DFT results

We ran r2SCAN meta-GGA on Ba2Bi2O5 [P21/c] and found that its dimensionless Fröhlich coupling strength for electrons is 2.61, its stabilisation energy of the electron polaron is 114 meV, its polaron effective mass m*_p (electron) is 1.0 m₀, its hole Fröhlich parameter α_h is 4.25, its hole polaron binding energy is 190 meV and its polaron mass for holes is 4.6 m₀. We ran r2SCAN meta-GGA on Y2Cr3O12 [Fddd] and found that its dimensionless Fröhlich coupling strength for electrons is 3.09, its stabilisation energy of the electron polaron is 177 meV, its polaron effective mass m*_p (electron) is 2.5 m₀ and its average LO phonon energy is 55 meV.